Simulation summary

Sc2Pd2Sn (P4/mbm) by r2SCAN meta-GGA => unit cell volume (Z = 2) 190.7 Å³
FeCoPtNi (Pmmm) by GGA-PBEsol => unit cell volume 47.67 Å³, number of atoms in the cell 4
InSbSe2 (C2/c) by GGA-PBEsol => unit cell volume 429.8 Å³, number of atoms in the cell 16, volume per atom 26.86 Å³
NaCa₂PuO₆ (P2₁/c) by r2SCAN meta-GGA => unit cell volume 271.8 Å³, number of atoms in the cell 20
BaPb₃ (R3̄m) by r2SCAN meta-GGA => unit cell volume (hexagonal axes, Z = 9) 1234 Å³
CdBeSe₂ (I4̄2d) by DFT-LDA => unit cell volume 336.7 Å³, number of formula units Z 4, volume per atom 21.04 Å³
Al₂InGaTe₄ (I222) by PET-MAD-S 1.6 (machine-learned potential) => unit cell volume 472.9 Å³, number of formula units Z 2
KFeMo₂O₈ (P3̄m1) by r2SCAN meta-GGA => unit cell volume (12 atoms) 197.3 Å³
KAuSn3 (I4mm) by GGA-PBE => unit cell volume (Z = 2) 294.6 Å³
CaCuRuGe₂ (I4̄m2) by optB86b-vdW => unit cell volume (Z = 2) 177.3 Å³
W₄SSe₇ (P3m1) by GFN1-xTB (tight binding) => unit cell volume (12 atoms) 223.0 Å³
Si₂BrF₇ (Cm) by rev-vdW-DF2 => unit cell volume 387.8 Å³, number of atoms in the cell 20
V₂Ru₃As₂ (R3m) by r2SCAN meta-GGA => unit cell volume (hexagonal axes) 306.2 Å³, number of formula units Z 3
zinc-blende BeSe by r2SCAN meta-GGA => unit cell volume 137.6 Å³, number of formula units Z 4
α-quartz-type FePO4 (P3121) by r2SCAN+U => unit cell volume (18 atoms) 249.1 Å³
VFe₄CoSi₂ (R3m) by r2SCAN meta-GGA => unit cell volume (hexagonal axes) 263.5 Å³, number of formula units Z 3